Computed values

| crystal | symmetry | method | remark | configurational energy (P312 ordering taken as zero) [meV atom⁻¹] |
|---|---|---|---|---|
| ZrYSbO6 | P-31c | PBEsol | - | -2.347 |
| PtRbO6I | P-31m | r²SCAN | doubtful | 303.1 |